TiZrC2 [P4/nmm, No. 129] was studied in DFT-PBEsol, where its conventional cell volume equals 91.49 Å³ and its number of atoms in the cell equals 8. Within WC, 4H-silver [P63/mmc, No. 194] is found to have a conventional cell volume (4 atoms) of 67.02 Å³ and a volume per atom of 16.76 Å³. MgZrIn2 [I4/mmm, No. 139] was studied in DFT-r2SCAN, where its conventional cell volume equals 352.6 Å³, its number of formula units Z equals 4 and its volume per atom equals 22.04 Å³. CsAc5Bi4S2 [P-3m1, No. 164] was studied in optB86b-vdW, where its conventional cell volume (12 atoms) equals 458.0 Å³.